Calculated properties

LDA gives tetragonal CuTa (space group P4/nmm, No. 129) an average DOS within approximately ±0.2 eV of the Fermi level of 0.891 states/eV per atom and an average Fermi velocity of 3.177 10⁵ m/s.

MS-B86bl gives cubic GaNiPdTi (space group F4̄3m, No. 216) an average DOS within approximately ±0.2 eV of the Fermi level of 0.791 states/eV per atom and an average Fermi velocity of 3.099 10⁵ m/s.